Within r²SCAN, MgTi₂Ta in #123 is found to have an ε′(633 nm) of -3.7 and an imaginary dielectric function ε2(633 nm) of 22.